First-principles data

Calculations on Gd on the Si site (Gd_{Si}) in amorphous silicon-nitrogen-oxygen (40 at.% Si, 40 at.% N and 20 at.% O) (mean over sites) with DFT-HSE06 (remark: this method missed its lab check in oxides; a learned potential made the glass; only 1 of 6 sites gave a value) yield a vertical transition level (-1 → 0) relative to the valence band maximum of 0.20 eV and a vertical transition level (-1 → 0), depth below the conduction band minimum of 4.43 eV.
Calculations on Re2 Ti1 W1 in Fm3̄m, cubic with r²SCAN+rVV10 yield a bulk modulus B_0 of 310 GPa.
With DFT-r2SCAN, we obtain for CuGa2 on AlGaN2(0001) an interface energy E_int of 0.93 J/m^2.
With PET-OMat-S (machine-learned potential), we obtain for Al1 As3 Ga4 N2 in R3m, rhombohedral (+0.5% biaxial strain in the (0001) plane) a lowest optical phonon frequency at Γ (imaginary shown as negative) of 43.87 cm^-1.